Calculated properties

r2SCAN meta-GGA gives recoil-free γ-ray resonance absorption by iridium-193 in IrRb2H7 (C2/c) an isomer shift against Ir metal (Ir) of 0.88 mm/s.
r2SCAN meta-GGA predicts that the 193Ir Mössbauer spectrum of RhIrIn4 (P4/mmm) has an isomer shift against Ir metal (Ir) of -1.13 mm/s.
r2SCAN meta-GGA gives recoil-free γ-ray resonance absorption by iridium-193 in ZnIrRhNb (F-43m) an isomer shift against Ir metal (Ir) of 0.65 mm/s and a quadrupole splitting (Ir) of 0.00 mm/s.
r2SCAN meta-GGA gives recoil-free γ-ray resonance absorption by iridium-193 in IrRh2MgB (P4/mmm) an isomer shift against Ir metal (Ir) of -0.25 mm/s.
r2SCAN meta-GGA predicts that recoil-free γ-ray resonance absorption by iridium-193 in IrRu3 (P63/mmc) has an isomer shift against Ir metal (Ir) of 1.09 mm/s.
r2SCAN meta-GGA gives recoil-free γ-ray resonance absorption by iridium-193 in IrCo7MnZr3 (R3m) an isomer shift against Ir metal (Ir) of 1.59 mm/s.
r2SCAN meta-GGA gives recoil-free γ-ray resonance absorption by iridium-193 in AlGa2CuIr2Ti3 (Amm2) an isomer shift against Ir metal (Ir) of 1.14 mm/s.
r2SCAN meta-GGA gives recoil-free γ-ray resonance absorption by iridium-193 in IrRhY2 (P4/mmm) an isomer shift against Ir metal (Ir) of 1.53 mm/s.
r2SCAN meta-GGA gives recoil-free γ-ray resonance absorption by iridium-193 in Pd5IrSc6 (Cmmm) an isomer shift against Ir metal (Ir) of 2.13 mm/s.
r2SCAN meta-GGA predicts that the 193Ir Mössbauer spectrum of Ca5Ir2Bi (I4/mcm) has an isomer shift against Ir metal (Ir) of 2.02 mm/s.
r2SCAN meta-GGA gives recoil-free γ-ray resonance absorption by iridium-193 in IrFe3Zr2 (R-3m) an isomer shift against Ir metal (Ir) of 1.68 mm/s.
r2SCAN meta-GGA gives the 193Ir Mössbauer spectrum of Y3IrPd2In3 (P-62m) an isomer shift against Ir metal (Ir) of 0.47 mm/s.
r2SCAN meta-GGA gives recoil-free γ-ray resonance absorption by iridium-193 in Ir2Rh4Zr2B (I4/mmm) an isomer shift against Ir metal (Ir) of 0.65 mm/s.
r2SCAN meta-GGA gives the 193Ir Mössbauer spectrum of TaIr (P21/m) an isomer shift against Ir metal (Ir) of 1.14 mm/s.
r2SCAN meta-GGA predicts that recoil-free γ-ray resonance absorption by iridium-193 in PtIrLa2 (Amm2) has an isomer shift against Ir metal (Ir) of 2.28 mm/s.
r2SCAN meta-GGA predicts that recoil-free γ-ray resonance absorption by iridium-193 in Ga7Ir2Y3 (Cmmm) has an isomer shift against Ir metal (Ir) of 0.53 mm/s.
r2SCAN meta-GGA predicts that the 193Ir Mössbauer spectrum of Sc2Mn3Ir (C2/m) has an isomer shift against Ir metal (Ir) of 1.52 mm/s.
r2SCAN meta-GGA predicts that recoil-free γ-ray resonance absorption by iridium-193 in GaIrTa (P-6m2) has an isomer shift against Ir metal (Ir) of 0.31 mm/s.
r2SCAN meta-GGA predicts that recoil-free γ-ray resonance absorption by iridium-193 in IrRh2ScB (P4/mmm) has an isomer shift against Ir metal (Ir) of 0.04 mm/s.
r2SCAN meta-GGA predicts that recoil-free γ-ray resonance absorption by iridium-193 in Ga2ZnPdIr2Zr3 (Amm2) has an isomer shift against Ir metal (Ir) of 1.62 mm/s.
r2SCAN meta-GGA gives recoil-free γ-ray resonance absorption by iridium-193 in TaIrBa2O6 (Fm-3m) an isomer shift against Ir metal (Ir) of -2.25 mm/s and a quadrupole splitting (Ir) of 0.00 mm/s.
r2SCAN meta-GGA predicts that the 193Ir Mössbauer spectrum of La2Ni3IrSi4 (P-4m2) has an isomer shift against Ir metal (Ir) of 0.57 mm/s.
r²SCAN+rVV10 predicts that recoil-free γ-ray resonance absorption by iridium-193 in IrRb2Cl4F2 (C2/m) has an isomer shift against Ir metal (Ir) of -1.08 mm/s.
r2SCAN meta-GGA gives recoil-free γ-ray resonance absorption by iridium-193 in IrNi4Zr (F-43m) an isomer shift against Ir metal (Ir) of 0.40 mm/s and a quadrupole splitting (Ir) of 0.00 mm/s.